Simulation summary

* ZnAlSbTe [R3m], Eu on Zn's site: r²SCAN+rVV10 with HSE06 band edges unpaired-electron count n_unp at a net charge of 0 7
* CeHf3O8 [P-1, #2], V_O, site 2i at 0.07 0.98 0.62, in the growth that favours it most: r²SCAN with HSE06 band edges (remark: further charges may be stable) formation energy ΔEf with the Fermi level at the center of the bandgap -0.86 eV
* SnO [Pmn21, #31], H_i, in the growth that favours it most: r²SCAN+rVV10 with HSE06 band edges charge-state +1 formation energy (EF at the VB maximum) 0.13 eV, charge-state 0 formation energy (EF at the VB maximum) 2.17 eV, charge-state -1 formation energy (EF at the VB maximum) 3.24 eV
* MgIn2GeN4 [I-42m, #121]: r²SCAN energy above the convex hull 40 meV/atom, cohesive energy (E_coh) 4.07 eV/atom, theoretical density 5.84 g cm⁻³